NbPtSe4 in Cm
functional: r2SCAN+rVV10
imaginary part of the interband dielectric function at 3 eV: 14
imaginary part of the interband dielectric function at 5 eV: 10